DFT results

Crystal; Space group; Case; experimental value; Functional; Remark; Result
monoclinic BaSrSn2Te4; P2/m; -; -; PET-OMat-S (machine-learned potential); -; compression modulus 34 GPa
triclinic Sn2(AsO4)(PO4)(OH)2·2H2O; P1; -; -; G0W0 with the Bethe-Salpeter equation (from r²SCAN); -; "calculated optical energy gap from BSE on top of G0W0 5.95 eV; G0W0-BSE energy of the first direct exciton 5.97 eV; calculated exciton binding energy Eb accounted for in the optical band gap 0.83 eV"
trigonal InGaSTe; P3m1; -; -; AFQMC; -; cohesion energy 3.179 eV per atom
I4/mmm Ba2ZrO4(001) on P63/mmc InSe(0001); -; -; -; r²SCAN+rVV10 with HSE06 band edges; -; "VBO (film relative to the substrate) 0.49 eV; CBO (film relative to the substrate) 3.98 eV"
cubic Li3Pd; Fm-3m; -; -; DFT (r2SCAN); -; palladium 4d density of states at the Fermi energy per eV per palladium atom 0.086
hexagonal TlSc4S3; P6_3/mmc; -; -; derived from r²SCAN and from the RPA on formation and cohesion (on r²SCAN's orbitals); -; RPA correction to the DFT formation energy 0.073 eV per atom
monoclinic RbTlHgBr4; P2_1/m; -; -; r²SCAN+rVV10; -; "me* along b 0.85 m_0; conduction-band effective mass at 13° from the c axis 1.3 m_0; effective mass of electrons at an angle of 13° to the normal of the (100) plane 2.9 m_0"
Sr2CeS4; Pbam; -; -; r²SCAN+rVV10; -; "m*h,b 1.8 m_0; hole eff. mass (c direction) 3.1 m_0; hole effective mass along the a axis 3.8 m_0"
cubic Sr2TmReO6; Fm-3m; -; -; hybrid DFT (HSE06); 4f levels left out; calculated band-gap energy 0.15 eV
lutetium aluminum garnet (Lu3Al5O12); -; -; optical gap = 7.5 eV (garnet, Ce3+-activated phosphor host); hybrid DFT (HSE06); -; calculated minimum direct energy gap 6.66 eV
hexagonal BaAlGe; P-6m2; neutral missing Ba atom (VBa), Ba-rich limit; -; DFT (r2SCAN); -; unrelaxed defect formation energy 2.81 eV
MnNbO3; R-3; -; -; DFT (r2SCAN); -; "density of states N(E) averaged over approximately EF ± 0.2 eV 0.267 states/eV per atom; spin polarisation near the Fermi level -99.54 %; largest atomic spin magnetic moment 4.372 Bohr magnetons"
rhombohedral Tl4CePu3Se8; R-3m; -; -; r²SCAN+rVV10; -; me* 9.90 m_0
monoclinic Ti3WN6; C2/m; -; -; DFT (r2SCAN); -; mean atomic volume 11.0 A^3/atom
orthorhombic Ca2RhIrGe2; Ibam; -; -; DFT (r2SCAN); -; ρλ product along the least favorable axis 26.3 ×10⁻¹⁶ Ω m²
orthorhombic InSiP3; Pnma; -; -; r²SCAN shifted to the HSE06 gap; -; "refractive index along the a axis at 589 nm 4.48; index of refraction for b-polarized light (589 nm) 4.12; refractive index nc at 589 nm 4.37"
monoclinic Sb2S3; P2_1/m; -; -; r²SCAN+rVV10; "has imaginary modes; without LO-TO splitting"; top zone-centre optical mode 337 cm^-1
cubic Ba2AgIrO6; Fm-3m; -; -; DFT (r2SCAN); -; "minimum Ir–O interatomic distance 1.93 angstrom; minimum Ag–O interatomic distance 2.23 angstrom; minimum Ba–O interatomic distance 2.95 angstrom"
hexagonal SrPt2Cu3; P6/mmm; -; -; DFT (r2SCAN); -; mean atomic volume 16.9 A^3/atom
tetragonal Hg2Cd2ZnTe5; I-4m2; -; -; Boltzmann equation in r²SCAN+rVV10; -; "relative coherence contribution to the lattice thermal conductivity at 300 K (BTE, r2SCAN) 12.78 %; lattice thermal conductivity anisotropy ratio κ_max/κ_min at 300 K (BTE, r2SCAN) 1.66; lattice contribution to the thermal conductivity along the least conducting axis at 300 K, calculated by solving the BTE with the r²SCAN functional 0.52 W/m-K; average phonon linewidth-to-frequency ratio at 300 K from the Boltzmann transport equation with r2SCAN 5.60 %; average κL at 300 K (BTE, r2SCAN) 0.75 W/m-K"
orthorhombic CaYCuSe3; Cmcm; -; -; DFT (r2SCAN); "has imaginary modes; without LO-TO splitting"; top zone-centre optical mode 219 cm^-1
AcZn2VN4; I-42m; -1% uniaxial strain along [001]; -; DFT (r2SCAN); -; "E_strain 0.349 meV/atom; σ (uniaxial, tension positive) -0.854 GPa"
Ba2PbTiO6; Fm-3m; -; -; DFT (r2SCAN); -; "density 7.35 g/cc; formation energy ΔEcp relative to the most competing phases 5 meV/atom; cohesion energy 5.52 eV per atom"
RhTe2 contact to single-layer GaTe; -; -; -; r²SCAN+rVV10; -; "unrelaxed work of separation W_sep 0.285 J/m2; interface distance d 3.469 angstrom; contact work function 5.188 eV; sheet-induced vacuum level shift -0.658 eV"